Q: What does r2SCAN with HSE06 band edges give for H(i) in Nb2P4O15 (P21)?
A: The luminescence band width at room temperature for capture of a hole by the defect with charge 0 is 0.61 eV.

Task: estimate the r2SCAN with HSE06 band edges result for Ta(Sn) in thoreaulite (Ta2SnO6) (remark: further charges may be stable).
Answer: free-to-bound emission linewidth at room temperature (electron capture in charge state +3) 0.61 eV

Task: estimate the r2SCAN with HSE06 band edges result for Si(B) in α-B (R-3m) (site 18h at 0.14 0.86 0.14).
Answer: luminescence band width at room temperature for capture of a hole by the defect with charge 0 0.48 eV

Q: What does r2SCAN+rVV10 with HSE06 band edges give for Cl(S) in r-BS?
A: The luminescence band width at room temperature for capture of a hole by the defect with charge 0 is 0.37 eV.

Q: What does r2SCAN with HSE06 band edges give for a substitutional vanadium impurity at the copper site in Cu2SrBaSe2F2 (P4mm)?
A: The luminescence band width at room temperature for capture of a hole by the defect with charge 0 is 0.35 eV.

Q: What does r2SCAN with HSE06 band edges give for Cr(Sn) in wurtz-kesterite SnZnLi2Se4?
A: The luminescence band width at room temperature for capture of a hole by the defect with charge -1 is 0.37 eV.

Q: What does DD-RSH-CAM give for Pt(Ga) in GaAs?
A: The luminescence band width at room temperature for capture of a hole by the defect with charge -1 is 0.25 eV.

Task: estimate the r2SCAN with HSE06 band edges result for N(O) in VMgBiO5 (P21/c) (site 4e at 0.3 0.57 0.83).
Answer: free-to-bound emission linewidth at room temperature (electron capture in charge state 0) 0.67 eV